Calculated properties

crystal	space group	method	result
Y2O2Te	I4/mmm	r2SCAN meta-GGA	lowest optical phonon frequency at Γ (imaginary shown as negative) 66.41 cm-1; direction-averaged CLTE at 300 K 13.43 10⁻⁶/K; α⊥c(300 K) 12.24 10⁻⁶/K; c-axis coefficient of thermal expansion (CTE) at 300 K 15.79 10⁻⁶/K; mean Gruneisen parameter ⟨γ⟩ (300 K) 1.850; constant-pressure heat capacity (Cp) at 300 K 108.80 J/(mol K)
chalcopyrite-type ZnSnP₂	-	r2SCAN meta-GGA	heat capacity Cv at 50 K 24.4 J/(mol K); heat capacity Cv at 100 K 50.0 J/(mol K); heat capacity Cv at 200 K 78.8 J/(mol K); heat capacity Cv at 298 K 89.2 J/(mol K); heat capacity Cv at 600 K 96.8 J/(mol K); heat capacity Cv at 1000 K 98.8 J/(mol K)